Sn3GeTe4 [R3m], temperature: 600, bands: hse06, carriers: electrons, doping: 19 by r²SCAN's bands fitted to HSE06's (with spin-orbit coupling) → band gap of the bands used, in HSE06 with spin-orbit coupling 0.37 eV